{"compound": "Co2Fe3Ni3", "space_group": "No. 99", "method": "MEAM (force field)", "volume of the unit cell [Å³]": 90.83, "number of formula units Z": 1}
{"compound": "BeS2", "space_group": "No. 205", "method": "PET-OMat-S (machine-learned potential)", "volume of the unit cell [Å³]": 170.6, "number of atoms in the cell": 12}
{"compound": "aluminum antimonide (AlSb)", "method": "HSE", "volume of the unit cell (8 atoms) [Å³]": 234.9}
{"compound": "Li8NpSe6", "space_group": "No. 148", "method": "r²SCAN", "volume of the unit cell (hexagonal axes, Z = 3) [Å³]": 897.3}
{"compound": "Ba2CaTaO6", "space_group": "No. 12", "method": "GGA-PBEsol", "volume of the unit cell [Å³]": 301.6, "number of formula units Z": 2}
{"compound": "TiCu2Ag", "space_group": "No. 99", "method": "GGA-PBEsol", "volume of the unit cell (4 atoms) [Å³]": 55.38}
{"compound": "In4GaAl2Sb7", "space_group": "No. 160", "method": "LDA", "volume of the unit cell (hexagonal axes, Z = 3) [Å³]": 1329}
{"compound": "Ba15FeP48", "space_group": "No. 1", "method": "r2SCANh", "volume of the unit cell (64 atoms) [Å³]": 1610, "volume per atom [Å³]": 25.16}